Task: estimate the r²SCAN+rVV10 result for VIn2Te4 (space group No. 164) (at 300 K).
Answer: median heat-carrier speed in the least thermally conductive direction 0.72 km/s and τ_median of heat carriers along the axis of smallest κ 79 ps

Task: estimate the RS-DDH result for Si2H2Cl4 (space group No. 14) (+1.5% uniaxial strain along [001], other dimensions held).
Answer: computed direct gap E_g,dir 7.491 eV

Task: estimate the PET-OMAD-S+D3(BJ) (machine-learned potential) result for Cd3MgTe4 (space group No. 160).
Answer: mean atomic volume 32.7 Å³/atom

Task: estimate the r²SCAN+rVV10 result for the (100) surface of Cu2HgSnSe4 (space group Pmn21) (ending in half a plane of Cu2Se2 over HgSnSe2, Cu2Se2 and HgSnSe2).
Answer: E_surf 0.58 J m-2

Q: What does r²SCAN+rVV10 give for TmN3O9 (space group No. 14) (remark: 4f levels left out)?
A: The energy cost of exfoliation per unit area (ΔE_exf) is 15.9 meV Å⁻², the energy cost per atom of exfoliating a layer is 17 meV/atom, the monolayer ionization energy is 8.63 eV, the electron affinity (EA) of a single layer is 4.73 eV and the out-of-plane distance between a layer's outermost nuclei is 9.58 Å.

Task: estimate the mBEEF result for BiAg3S2Te2 (space group No. 5).
Answer: formation energy from the elements -0.09 eV atom⁻¹

Task: estimate the vdW-DF2 result for ZrSeTe (space group No. 12).
Answer: density of states within about 0.4 eV of the Fermi energy 0.207 states/eV per atom

Task: estimate the r²SCAN result for a (100)-oriented SnAg2BeSe4 surface (space group No. 82) (8.8 Å film).
Answer: surface electron affinity 3.91 eV

Task: estimate the HSE06+BSE result for SnMgF6 (space group No. 12).
Answer: binding energy E_b of the lowest-energy direct exciton 2.559 eV, photon energy of the first optically allowed exciton resonance 5.577 eV and n(589 nm) with excitonic effects 1.459

Task: estimate the r²SCAN+U result for CsSrVF6 (space group Imma).
Answer: electron density-of-states effective mass 31 m_0, N_c at 300 K 4.2e+21 cm⁻³, gap to the next-higher conduction band in the same spin channel 1.21 eV, hole DOS effective mass 25 m_0, VB effective density of states at 300 K 3.1e+21 cm⁻³ and E(VB) − E(VB−1) in the spin channel of the valence-band maximum 0.02 eV

Q: What does r²SCAN give for NpLaSr2O6 (space group No. 14)?
A: The net spin moment is 0.00 μB per atom.

Task: estimate the r²SCAN result for Rb3IrO4 (space group I4/mmm).
Answer: formation energy from the elements -1.36 eV atom⁻¹

Q: What does Boltzmann equation in the hybrid HSE06 give for TaCuLi2Se4 (space group No. 111) (temperature: 300)?
A: The average lattice thermal conductivity at 300 K from the Boltzmann transport equation (HSE06) is 3.79 W/m·K, the phonon thermal conductivity κ_ph at 300 K in the direction of poorest heat conduction, calculated with HSE06 is 2.35 W/m·K, the lattice thermal conductivity anisotropy κ_max/κ_min at 300 K (HSE06) is 2.8, the average frequency-normalised phonon broadening at 300 K at the HSE06 level is 2.5 % and the off-diagonal share of the lattice thermal conductivity at 300 K in an HSE06 BTE calculation is 1.64 %.

Task: estimate the GGA-PBEsol result for WTi (space group No. 11).
Answer: electrical resistivity at 300 K 21.8 μΩ-cm

Q: What does GGA-PBEsol give for BaCaAu2Bi2 (space group P-3m1)?
A: The bulk elastic modulus is 47 GPa.

Q: What does HSE give for HgNaF4 (space group No. 12)?
A: The computed band-gap energy is 2.14 eV.

Q: What does r²SCAN give for the 99Ru Mössbauer parameters of RuNiZrSc (space group No. 47)?
A: The isomer shift at Ru nuclei with respect to a metallic Ru absorber is 0.08 mm/s, the Ru quadrupole coupling constant is -0.40 mm/s, the EFG V_zz (Ru) is -5.16 ×10²¹ V/m² and the asymmetry parameter of the electric field gradient at Ru is 0.88.

Q: What does r²SCAN give for SnCdYb (space group No. 189)?
A: The √⟨u²⟩ per Cartesian component for Yb at 298 K is 0.106 Å, the √⟨u²⟩ per Cartesian component for Cd at 298 K is 0.118 Å and the √⟨u²⟩ per Cartesian component for Sn at 298 K is 0.099 Å.

Task: estimate the r²SCAN+rVV10 result for orthorhombic ScAlN2(100) [wurtzite (11-20)] on top of monoclinic HfZrO4(102) [ferroelectric hafnia (210)], fit 3.
Answer: work of separation 2.08 J m-2, minimum interfacial distance 1.82 Å and interfacial dipole 0.556 eV

Task: estimate the r²SCAN result for Zn2PdSrGe (space group No. 44).
Answer: width of the hyperbolic region 0.00 eV and average interband contribution to Im(ε) in the 800–2500 nm range 22

Q: What does HSE give for MoPbO4 (space group No. 88) (at 16 GPa)?
A: The computed direct gap E_g,dir is 3.098 eV and the hole effective mass m_h* harmonically averaged over directions is 0.952 m_0.

Q: What does r²SCAN give for a (111)-oriented AuCu4Y surface (space group No. 216) (terminated by 3 Cu over Y)?
A: The work function Φ is 4.72 eV.

Task: estimate the r²SCAN+rVV10 shifted to the HSE06 gap result for C7H7NO3 (space group No. 2).
Answer: index of refraction at 589 nm for light polarized 44° from the c-axis 1.48, refractive index n at 22° from [010] (λ = 589 nm) 1.87 and refractive index at 589 nm in a direction 38° from the a axis 2.12

Q: What does r²SCAN give for filled skutterudite Ru4LaP12?
A: The reflectance at 450 nm is 46 %, the reflectance at 550 nm is 45 %, the reflectance at 633 nm is 44 % and the reflectance at 650 nm is 43 %.

Q: What does r²SCAN give for Al substituting for Sn (4-fold site) in MgIr2Sn2 (space group P2/c) (1 in 12)?
A: The lattice parameter a is 4.301 Å, the b is 9.803 Å, the unit-cell edge length c is 6.159 Å, the mean dopant-site bond length (CN = 4) is 2.617 Å and the per-atom volume change ΔV/V_0 is -1.217 %.

Q: What does HSE give for InBaSb (space group No. 62)?
A: The computed band gap with SOC is 0.00 eV.

Q: What does r²SCAN+rVV10 shifted to the HSE06 gap give for CH5O3P (space group No. 14)?
A: The static refractive index n(0) is 1.53, the high-frequency dielectric constant is 2.33, the refractive index at 589 nm is 1.54, the optical anisotropy Δn in the long-wavelength limit is 0.004, the optical anisotropy Δn (589 nm) is 0.005 and the ν_d is 81.

Q: What does r²SCAN+rVV10 give for the 121Sb Mössbauer parameters of GaY4SbTe2 (space group No. 10)?
A: The δ_IS (Sb, rel. to InSb) is 1.57 mm/s, the Sb quadrupole coupling constant is -0.90 mm/s, the EFG V_zz (Sb) is 2.06 ×10²¹ V/m² and the asymmetry parameter of the electric field gradient at Sb is 0.01.

Task: estimate the PBEsol+SOC result for L10 ZnPt.
Answer: plasma frequency along the a axis 6.4 eV and plasma frequency ω_p along c 8.3 eV

Q: What does r²SCAN give for an electron trapped by its own lattice distortion in AcSF (space group No. 129) (remark: no self-trapped carrier was found)?
A: The E_ST is 0.00 eV.

Q: What does r²SCAN give for a (010)-oriented RuMo3Nb4 surface (space group No. 47) (terminated by Nb2MoRu over Nb2Mo2)?
A: The work function Φ is 4.36 eV.

Task: estimate the MACE-MPA-0 (machine-learned potential) result for SbAl6P7 (space group No. 160) (remark: without LO-TO splitting).
Answer: highest phonon wavenumber at q = 0 (without LO–TO splitting) 439 cm^-1